Computed values

formula	symmetry	case	method	result
Cr4Ge2CN	P-3m1, no. 164	-	DFT-r2SCAN	logarithmic volume derivative of the magnetic moment 1.30; bulk modulus under hydrostatic loading 155 GPa
KAgZrSeS2	P21/m, no. 11	-	DFT-r2SCAN	single-axis rms displacement u_rms (K, 298 K) 0.160 Å; single-axis rms displacement u_rms (Ag, 298 K) 0.137 Å; single-axis rms displacement u_rms (Zr, 298 K) 0.099 Å; single-axis rms displacement u_rms (Se, 298 K) 0.115 Å; single-axis rms displacement u_rms (S, 298 K) 0.100 Å
La2NiPtO6	P21/c	at 300 K	r2SCAN+U	phononic part of the thermal conductivity 4.7 W m⁻¹ K⁻¹; kL (no isotope scattering) 4.7 W m⁻¹ K⁻¹; lattice thermal conductivity κL for 100 nm grains 3.1 W m⁻¹ K⁻¹; thermal diffusivity due to phonons 1.8 mm²/s; ρc_v 2.69 MJ/(m³ K); heat-capacity-weighted anharmonic phonon linewidth as a percentage of frequency 2.5
Ca2PtP	Amm2	-	DFT-PBEsol	E_form -0.99 eV per atom